When K2La2SSe3 (P3m1) is calculated with OFR2, the cell volume (8 atoms) is 244.2 Å³.

We ran SevenNet-l3i5 (machine-learned potential) on potassium thallium oxide (KTlO2) (P6_3/mmc) and found that its cell volume (8 atoms) is 131.7 Å³ and its volume per atom is 16.46 Å³.